Within RPA@r2SCAN, La2AlSi (Amm2) is found to have an E_form of -0.64 eV/atom.

GaBAs₂ (P4̄m2) was studied in MACE-MPA-0 (machine-learned potential), where its E_form equals 0.00 eV/atom.

La₆CoI₁₀ (P1̄) was studied in r2SCAN+rVV10, where its E_form equals -1.47 eV/atom.

Pt₃In₄ (R3̄m) was studied in DFT (r2SCAN), where its E_form equals -0.56 eV/atom.